Calculated properties

| Crystal | Space group | Theory | Result |
|---|---|---|---|
| Sc7Fe2Te2 | Imm2 | PBEsol | volume of the conventional unit cell 449.7 Å³; number of formula units Z 2 |
| GaAl3As4 | I-42m | r2SCAN | volume of the conventional unit cell 365.8 Å³; number of atoms in the cell 16 |